Calculated properties

Calculations on lithium indium double tungstate (LiInW2O8) [#15] with r2SCAN yield an EFG tensor eigenvalue Vzz for Li of 0.061 ×10²¹ V/m², a (Vxx − Vyy)/Vzz at the Li site of 0.71, a Li quadrupolar coupling magnitude of 0.059 MHz, a highest Li NQR frequency of 0.032 MHz, an EFG tensor eigenvalue Vzz for In of 3.59 ×10²¹ V/m² and a (Vxx − Vyy)/Vzz at the In site of 0.56. Calculations on Al2CGe2La2 [#12] with r2SCAN yield an EFG tensor eigenvalue Vzz for C of 0.22 ×10²¹ V/m² and a (Vxx − Vyy)/Vzz at the C site of 0.01.